Compound & Symmetry & Theory & Formation energy [eV/atom] \\
\hline
Ti2O & Cmcm & r2SCAN meta-GGA & -1.78 \\
NbSi3CGe3 & Amm2 & HSE06 hybrid DFT & 0.32 \\
C8H6CdCl2N4 & Cmcm & r2SCAN+rVV10 & -0.08 \\
Mn2CrSbO6 & R3 & r2SCAN meta-GGA & -1.97 \\
Pt3Ga2Ge & P21/m & r2SCAN meta-GGA & -0.57 \\
Rb3PuBr6 & P21/c & r2SCAN+U & -2.03 \\
Zr2Zn3Ga & Fmmm & r2SCAN meta-GGA & -0.47 \\
Cs2NbI4F2 & I4/mmm & r2SCAN+rVV10 & -1.89 \\
LiSrP & P-6m2 & r2SCAN meta-GGA & -1.07 \\
Ti3HfNb2GeSi2 & Amm2 & r2SCAN meta-GGA & -0.73 \\
Zr48TiSi15 & P1 & r2SCAN meta-GGA & -0.54 \\
ScC & I4/mmm & r2SCAN meta-GGA & -0.19 \\